With r2SCAN+rVV10 with HSE06 band edges, we obtain for rhombohedral Ga2O3(10-11) with a tetragonal Sr4As2O(001) overlayer a valence offset (film less substrate) of 3.68 eV and a conduction offset (film less substrate) of 0.79 eV. Calculations on rhombohedral CuFeO2(01-12) with a chalcopyrite ZnSnSb2(100) overlayer with r2SCAN+rVV10 with HSE06 band edges yield a valence offset (film less substrate) of 0.90 eV and a conduction offset (film less substrate) of -0.45 eV.